Simulation summary

Ga₂AlBN₂P₂ (space group Pm, no. 6) by WC => unit cell volume 109.0 Å³, number of atoms in the cell 8
TiMo (space group P4/mmm, no. 123) by PBEsol => unit cell volume 31.42 Å³, number of atoms in the cell 2